- Cu2 F8 Zr1 (I222, #23): r2SCAN meta-GGA calculated logarithmic volume derivative of the minimum direct bandgap 4.52 eV, relative change in magnetic moment per unit volumetric strain, (dM/M)/(dV/V) 0.00, bulk modulus 19.7 GPa
- Am1 La3 Li2 O12 Sb2 (P1, #1): r2SCAN meta-GGA splitting between the top valence band and the next same-spin band 0.04 eV, absolute VBM↑–VBM↓ separation 1.74 eV
- Ag5 In3 (Cmmm, #65): r2SCAN meta-GGA silver 4d occupation number per atom 9.8, normalized first moment of the occupied Ag 4d projected density of states about E_F -5.23 eV, indium 5s occupation number per atom 1.3, normalized first moment of the occupied In 5s projected density of states about E_F -5.83 eV, indium 5p occupation number per atom 2.4, normalized first moment of the occupied In 5p projected density of states about E_F -3.49 eV
- SrLaMg2 (Fm-3m): r2SCAN meta-GGA volume-normalized absorption cross section of a small nanosphere in water (400–700 nm) 32 μm²/μm³, volume-normalized absorption cross section of a small nanosphere in water (700–1350 nm) 7.0 μm²/μm³
- Ga2 O9 V4 (C2/c, #15): r2SCAN+U lattice vibrational free energy at 50 K 71 meV/atom, lattice vibrational free energy at 100 K 70 meV/atom, lattice vibrational free energy at 200 K 64 meV/atom, lattice vibrational free energy at 298 K 51 meV/atom, lattice vibrational free energy at 600 K -24 meV/atom, lattice vibrational free energy at 1000 K -179 meV/atom
- Na3AuS2 (R32): GGA-PBEsol calculated minimum direct energy gap 2.253 eV
- Li3VTe4 (P-43m): RS-DDH calculated band gap E_g 2.45 eV
- BaPd2GeAs (I4/mmm): r2SCAN meta-GGA interband part of Im ε(ω) at a photon energy of 0.5 eV 44, interband part of Im ε(ω) at a photon energy of 0.75 eV 31, interband part of Im ε(ω) at a photon energy of 1 eV 29, interband part of Im ε(ω) at a photon energy of 1.25 eV 19, interband part of Im ε(ω) at a photon energy of 1.5 eV 13, interband part of Im ε(ω) at a photon energy of 2 eV 10
- In1 Ta2 Te4 (Imm2, #44): r2SCAN+rVV10 free-carrier plasma frequency 1.82 eV, root-mean-square Fermi velocity 2.80 ×10⁵ m/s, resistivity–mean free path product (ρλ) 43.3 ×10⁻¹⁶ Ω m², minimum plasma frequency 0.60 eV, ω_p,max 2.45 eV, ρλ along the most favorable axis 24.1 ×10⁻¹⁶ Ω m²
- Sr4Bi2N (Cmmm): r2SCAN+rVV10 bismuth 6s occupation number per atom 1.8, normalized first moment of the occupied Bi 6s projected density of states about E_F -9.90 eV, bismuth 6p occupation number per atom 4.6, normalized first moment of the occupied Bi 6p projected density of states about E_F -1.31 eV, nitrogen 2p occupation number per atom 4.8, normalized first moment of the occupied N 2p projected density of states about E_F -1.16 eV
- aurous chloride (I4₁/amd, #141): r2SCAN+SOC S (undoped, 900 K) -480 μV K⁻¹
- Mg2 Mn3 O8 (R-3m, #166): r2SCAN+U cell volume per atom 10.2 A^3/atom
- C₂₀H₁₀F₂N₂O₂ (P-1, #2): r2SCAN+rVV10 energy above the convex hull 369 meV/atom, cohesive energy per atom 5.51 eV per atom, D_calc 1.58 g/cm3
- Fe2 Ni9 Ti1 (P4/mmm, #123): r2SCAN meta-GGA shear modulus μ 105 GPa, Young's modulus 270 GPa, Poisson's ratio σ 0.29, D_calc 8.62 g/cm3, bulk modulus 212 GPa, universal anisotropic index 0.71
- Cs1 Rb1 Te1 (F-43m, #216): r2SCAN meta-GGA length of lattice vector a 8.777 Å
- Au1 La1 O2 (P2/c, #13): DD-RSH-CAM calculated band gap E_g 2.71 eV
- Rb3Al2(PO4)3 (Cmc21): r2SCAN meta-GGA energy above the convex hull 6 meV/atom, cohesive energy per atom 5.40 eV per atom, D_calc 3.02 g/cm3
- Au4 Ba1 Ca1 In2 (R-3m, #166): r2SCAN meta-GGA mean net atomic charge of Ba from Bader analysis 1.35 e, mean net atomic charge of Ca from Bader analysis 1.44 e, mean net atomic charge of Au from Bader analysis -0.94 e, mean net atomic charge of In from Bader analysis 0.49 e
- K4 Na1 O12 U3 (Im-3m, #229): r2SCAN meta-GGA site-resolved magnetic moment (U) 0.03 μB
- Ca2Ni2Sn (Immm): r2SCAN meta-GGA hyperbolic spectral bandwidth Δ(ħω) 0.00 eV, average interband ε₂ between 800 and 2500 nm 27
- Ca1 Ir2 Ta1 (P4/mmm, #123): r2SCAN meta-GGA tantalum 5d occupation number per atom 3.8, normalized first moment of the occupied Ta 5d projected density of states about E_F -4.17 eV, iridium 5d occupation number per atom 8.1, normalized first moment of the occupied Ir 5d projected density of states about E_F -3.20 eV
- NaS2 (I-42d), (001) surface, ending in Na over 2 S and 2 S, from the bulk band edges: r2SCAN meta-GGA surface ionisation energy 4.58 eV
- Ni1 Rh2 Y2 (Immm, #71): r2SCAN meta-GGA cell volume per atom 18.9 A^3/atom
- K₂PtCl₄ (111)/Si (110) interface, lattice match 3: r2SCAN+rVV10 interface separation energy 0.579 J m-2, shortest interatomic distance across the interface 2.17 Å, dipole-induced potential shift at the interface -1.00 eV